Computed values

## B2 ScRh
PBEsol+DMFT results
Sommerfeld coefficient: 1.662 mJ/(mol K²)
experiment: Sommerfeld coefficient 1.57 mJ/(mol K²) (CsCl type)

## orthorhombic Ti2Ru in Cmcm, #63
PBEsol+DMFT results
Sommerfeld coefficient: 6.786 mJ/(mol K²)

## Pd3Pt2Ni3 in R3m
PBEsol+DMFT results
Sommerfeld coefficient: 73.424 mJ/(mol K²)

## orthorhombic LuCo2Ge2 in Fmmm, #69
PBEsol+DMFT results
Sommerfeld coefficient: 8.880 mJ/(mol K²)